ZrCo2Al (P4/mmm), P4/mmm order with 67% unlike pairs by PBEsol+DMFT -> electronic specific heat coefficient 15.120 mJ/(mol K²)
Ru-Co-Ag compound RuCo₃Ag (R3m), pressure: 8 GPa by PBEsol+DMFT -> electronic specific heat coefficient 49.195 mJ/(mol K²)
Rh₂ZnGe (rhodium zinc germanide) (Fm-3m) by PBEsol+DMFT -> electronic specific heat coefficient 3.668 mJ/(mol K²)
Ca-Co-Sn compound CaCo₄Sn₆ (I-42m) by PBEsol+DMFT -> electronic specific heat coefficient 16.21 mJ/(mol K²)
ScCu₃O₆ (scandium copper oxide) (Cmmm), uniaxial strain ∥ [010]: -1% by PBEsol+DMFT -> electronic specific heat coefficient 26.59 mJ/(mol K²)
Ta-Pd compound TaPd₂ (Immm), (010) slab, 3.8 Å thick film by PBEsol+DMFT -> electronic specific heat coefficient 5.157 mJ/(mol K²)
Ni4AgS8 (F-43m), (001) surface, 4.8 Å film by PBEsol+DMFT -> electronic specific heat coefficient 19.07 mJ/(mol K²)
MoTi₂Ge₂Si₄ (C222) by PBEsol+DMFT -> electronic specific heat coefficient 6.741 mJ/(mol K²)